Calculated properties

| compound | symmetry | system | method | result |
|---|---|---|---|---|
| sodium strontium tantalum oxide NaSr$_3$TaO$_6$ | R$\bar{3}$c, rhombohedral | T/K = 600 | r²SCAN | third- to second-order force ratio F$_3$/F$_2$ in percent at classical thermal displacements 23; percent of heat-carrying phonon scattering due to four-phonon processes 13; percentage of lattice thermal conductivity from wave-like tunnelling 24 |
| Mg6CdZnO8 | P4/mmm | at 300 K | r²SCAN | third- to second-order force ratio F$_3$/F$_2$ in percent at classical thermal displacements 14; percent of heat-carrying phonon scattering due to four-phonon processes 8 |
| GdMoO$_4$F | P2$_1$/c, monoclinic | T/K = 600 | r²SCAN | third- to second-order force ratio F$_3$/F$_2$ in percent at classical thermal displacements 20; percent of heat-carrying phonon scattering due to four-phonon processes 32; percentage of lattice thermal conductivity from wave-like tunnelling 39 |
| strontium calcium oxide SrCa$_2$O$_3$ | P$\bar{3}$m1, trigonal | T/K = 600 | r²SCAN | third- to second-order force ratio F$_3$/F$_2$ in percent at classical thermal displacements 21; percent of heat-carrying phonon scattering due to four-phonon processes 12; percentage of lattice thermal conductivity from wave-like tunnelling 8 |
| Mg2Sn3O8 | P63mc | at 600 K | r²SCAN | third- to second-order force ratio F$_3$/F$_2$ in percent at classical thermal displacements 21; percent of heat-carrying phonon scattering due to four-phonon processes 6; percentage of lattice thermal conductivity from wave-like tunnelling 10 |
| Ac$_4$O$_2$S$_3$F$_2$ | P$\bar{3}$m1, trigonal | T/K = 300 | r²SCAN | third- to second-order force ratio F$_3$/F$_2$ in percent at classical thermal displacements 15; percent of heat-carrying phonon scattering due to four-phonon processes 5; percentage of lattice thermal conductivity from wave-like tunnelling 3 |
| magnesium palladium oxide Mg$_6$PdO$_8$ | Fm$\bar{3}$m, cubic | T/K = 600 | r²SCAN | third- to second-order force ratio F$_3$/F$_2$ in percent at classical thermal displacements 20; percent of heat-carrying phonon scattering due to four-phonon processes 9; percentage of lattice thermal conductivity from wave-like tunnelling 11 |
| Y2ZnSe4 | Fd-3m | at 300 K | r²SCAN+rVV10 | third- to second-order force ratio F$_3$/F$_2$ in percent at classical thermal displacements 20; percent of heat-carrying phonon scattering due to four-phonon processes 9; percentage of lattice thermal conductivity from wave-like tunnelling 5 |